Simulation summary

## Sn3Ti5B (space group P6_3/mcm, #193)
DFT (r2SCAN) results
imaginary dielectric function ε2 (interband only) at 3 eV: 13
imaginary dielectric function ε2 (interband only) at 5 eV: 12